Simulation summary

formula  space group  system  method  remark  result  measured
ZrSnO4  Pca2_1  -  DFT-r2SCAN  -  lattice thermal conductivity in its best direction at 300 K by the Boltzmann equation in r2SCAN 10.25 W/(m K)  -
Sr2ScGaO5  Ima2  -  DFT-r2SCAN  -  mean Bader charge (Sr) 1.60 e; mean Bader charge (Sc) 2.07 e; mean Bader charge (Ga) 1.87 e; mean Bader charge (O) -1.43 e  -
Tl2SiTe2Se  P21/c  temperature: 600, bands: hse06, carriers: electrons, doping: 19  r2SCAN's bands fitted to HSE06's (with spin-orbit coupling)  -  band gap of the bands used, in HSE06 with spin-orbit coupling 0.88 eV  -
skutterudite IrP3  Im-3  As on P's site, in the growth that favours it most  r2SCAN with HSE06 band edges  -  formation energy with Fermi level at valence band top (charge 0) 0.19 eV; formation energy with Fermi level at valence band top (charge -2) 2.12 eV  -
Ca2Al2O5  Ima2  -  DFT-r2SCAN  -  energy above hull 0.0 meV/atom; cohesive energy 6.15 eV/atom; density 3.50 g/cm³  density = 3.481 g/cm³ (X-ray density)
Mg3Au2Zn  Cmmm  (151) surface  DFT-r2SCAN  -  work function 3.89 eV  -
NaSrHfNbO6  F-43m  -  mBJ  doubtful  hole mass (harmonic mean over directions) 1.732 m_e  -
amorphous Nb53La47 oxide  -  -  r2SCAN+rVV10  a learned potential made the glass  Cahill-Pohl minimum thermal conductivity at 300 K 0.80 W/(m K); Cahill-Pohl minimum thermal conductivity at high temperature 0.87 W/(m K); longitudinal speed of sound 4.67 km/s; transverse speed of sound 2.36 km/s  -
monolayer MoTe2 on AuIn2(111)  -  -  r2SCAN+rVV10  -  unrelaxed work of separation 0.469 J/m²; spacing 2.974 Å; work function of the contact 4.215 eV; change of vacuum level on adding the sheet 0.025 eV  -
ScRh3  Pm-3m  -  DFT-r2SCAN  -  absorption of a small sphere in water (400 to 700 nm) 15 μm²/μm³; absorption of a small sphere in water (700 to 1350 nm) 1.9 μm²/μm³  -
Mg3Ni3MnO8  R-3m  -  r2SCAN+U  -  energy above hull 8 meV/atom; density 4.92 g/cm³  -
Ca2TeI2  P-3m1  -  r2SCAN+rVV10  -  energy of formation -1.88 eV/atom  -